LaSeO in Cmce; vdW-DF; unit cell volume: 537.3 Å³; number of atoms in the cell: 24
RbAgPuCl5 in C2/c; r²SCAN+U; conventional cell volume (32 atoms): 1054 Å³; volume per atom: 32.93 Å³
NdFeO3 (neodymium orthoferrite) in Pnma; DFT-r2SCAN; unit-cell volume (20 atoms): 237.0 Å³
CdHfN2 in I4_1/amd; DFT-PBEsol; unit cell volume: 200.4 Å³; number of atoms in the cell: 16; volume per atom: 12.52 Å³
LaAuOSe in P4/nmm; SevenNet-l3i5 (machine-learned potential); unit cell volume: 162.0 Å³; number of atoms in the cell: 8
Li2MnOF3 in C2/m; PBE+U; unit-cell volume (28 atoms): 299.9 Å³; volume per atom: 10.71 Å³
Tl2TeCl4Br2 in I4/m; DFT-HSE06; unit-cell volume (18 atoms): 585.9 Å³
Ba2NBr in R-3m; DFT (LDA); cell volume (hexagonal axes): 326.6 Å³; number of formula units Z: 3
SrCa2Au2 in Cmc2_1; DFT-r2SCAN; cell volume (20 atoms): 608.8 Å³
Ta3N5 in Cmcm; OFR2; cell volume V (Z = 4): 408.3 Å³
AgAlSeS in Cc; mBEEF; volume of the unit cell: 369.3 Å³; number of atoms in the cell: 16
CoSb2O4 in P4_2/mbc; DFT-HSE06; unit cell volume: 437.6 Å³; number of atoms in the cell: 28; volume per atom: 15.63 Å³